When CrICl2 (C2/m) is calculated with r2SCAN+U+rVV10, the net moment is 0.0 μB per atom.
When Sn3Te2Se (Pnma) is calculated with DFT-r2SCAN, the net moment is 0.0 μB per atom.